1. orthorhombic CaIr<sub>2</sub>B<sub>2</sub> [Fddd, no. 70]: r²SCAN magnetization M 0.00 μB/atom
2. orthorhombic LuRuB<sub>4</sub> [Cmmm, no. 65]: PBE ρ<sub>calc</sub> 8.96 g/cm^3, decomposition energy ΔE<sub>d</sub> (compound minus competing phases) -15 meV per atom, energy of cohesion 6.61 eV per atom, N(E<sub>F</sub>) 0.20 per eV per atom
3. monoclinic Cr<sub>3</sub>AlSi<sub>5</sub> [C2, no. 5]: r²SCAN ρ<sub>calc</sub> 5.01 g/cm^3, decomposition energy ΔE<sub>d</sub> (compound minus competing phases) 31 meV per atom, energy of cohesion 4.38 eV per atom, N(E<sub>F</sub>) 0.26 per eV per atom
4. 8H-SiC: LDA directionally averaged hole effective mass (harmonic mean) 0.642 m0 [observed: SiC (4H, P63mc): hole mass 1 m_e (300 K)]
5. tetragonal Zn<sub>2</sub>HgSeTe<sub>2</sub> [I-4m2, no. 119]: Stillinger-Weber (force field) average volume per atom 28.0 A^3/atom
6. hexagonal KZnSb [P6<sub>3</sub>/mmc, no. 194]: HSE06 calculated band gap 1.33 eV
7. monoclinic Rb<sub>2</sub>CuBeCl<sub>6</sub> [P2<sub>1</sub>/m, no. 11]: r2SCAN+rVV10 heat of formation -1.72 eV per atom
8. rhombohedral KNbO3 [R3m], at 6 GPa: r2SCAN+rVV10 (remark: doubtful) directionally averaged hole effective mass (harmonic mean) 1.431 m0
9. hexagonal ordered LaNiAs<sub>0.5</sub>P<sub>0.5</sub> [P-6m2, no. 187]: r²SCAN heat of formation -1.22 eV per atom
10. tetragonal Co<sub>2</sub>PdS<sub>3</sub> [P4<sub>2</sub>/mmc, no. 131]: r2SCAN+rVV10 fit to orders, mean field MFA antiferromagnetic transition temperature T_N by energy-mapping analysis 537 K
11. hexagonal BaAgSb [P6<sub>3</sub>/mmc, no. 194]: HSE06 calculated band gap 0.53 eV
12. tetragonal TiTa<sub>2</sub>V<sub>6</sub> [I4<sub>1</sub>/amd, no. 141]: PBE ρ<sub>calc</sub> 8.78 g/cm^3, decomposition energy ΔE<sub>d</sub> (compound minus competing phases) 41 meV per atom, energy of cohesion 6.02 eV per atom, N(E<sub>F</sub>) 2.02 per eV per atom